Computed values

Task: estimate the DFT-r2SCAN result for ZrCuP2 (P4/nmm).
Answer: shear modulus 68.8 GPa, E-modulus 178 GPa, Poisson's coefficient ν 0.29, theoretical density 5.97 g/cm^3, incompressibility K 141 GPa and universal elastic anisotropy (AU) 0.05

Task: estimate the DFT-r2SCAN result for Cu2Ge(PO4)2(OH)2·4H2O (#14).
Answer: average electron effective mass 23.00 m_e